{"formula": "AlSb(110) covered by Cu", "xc": "DFT (r2SCAN)", "interface energy [J/m²]": 0.86}
{"formula": "c-BN(110) covered by Ir₂Si", "xc": "DFT (r2SCAN)", "interface energy [J/m²]": 3.05}